GeSeS [P21/c], Se on Ge's site, in the growth that favours it most by r2SCAN+rVV10 with HSE06 band edges (remark: further charges may be stable) → formation energy with Fermi level in mid gap 1.50 eV
orthorhombic Ca₃VN₃ (100) on a tetragonal Zr₃GeO₈ (001) substrate by r2SCAN+rVV10 with HSE06 band edges → valence offset (film less substrate) 4.24 eV, conduction offset (film less substrate) 0.43 eV
SrCo₂Sn₈ [Cccm, No. 66] by r2SCAN meta-GGA → states at the Fermi level 0.45 per eV per atom
NiVO₄ [C2/m, No. 12] by r2SCAN meta-GGA → formation energy -1.86 eV per atom
Mo₂AsP [P-6m2, No. 187], neutral P vacancy, supercell of 36 atoms by r2SCAN meta-GGA → density of states within about 0.4 eV of the Fermi level 0.535 states/eV per atom
LaAuGa₃ [I-4m2, No. 119] by r2SCAN meta-GGA → unscreened plasma energy of free electrons 4.57 eV, least unscreened plasma energy over polarisations 3.83 eV, lowest plasmon 13.47 eV, sunlight absorbed by an opaque piece 40 %, daylight through a 10 nm film 16 %, width of hyperbolic range 0.00 eV
Ti2MoSn [Cmcm] by r2SCAN meta-GGA → volume 17.1 Å³ per atom
InAlAs₂ [P3m1, No. 156], (11-20) face, film 16.6 angstroms in thickness by rVV10 → surface electron affinity 4.21 eV
ScMg₂In [P4/mmm, No. 123] by r2SCAN meta-GGA → bulk modulus 56 GPa
CoSi₃P₃ [P2₁, No. 4], conduction electrons by r2SCAN with spin–orbit coupling → Seebeck coefficient at 600 K (doping 1e+18 per cm³) -728 μV/K, Seebeck coefficient at 600 K (doping 1e+19 per cm³) -529 μV/K, Seebeck coefficient at 600 K (doping 1e+20 per cm³) -332 μV/K, Seebeck coefficient at 600 K (doping 1e+21 per cm³) -142 μV/K
CaIrO₃F [Pn-3, No. 201] by r2SCAN meta-GGA → density 7.03 g/cm³, energy above competing phases 56 meV/atom, cohesive energy 5.17 eV/atom, states at Fermi level 0.19 per eV per atom
Pd2S3 [Cmcm] by r2SCAN+rVV10 → nearest neighbours (S–S) 2.08 Å, nearest neighbours (Pd–S) 2.33 Å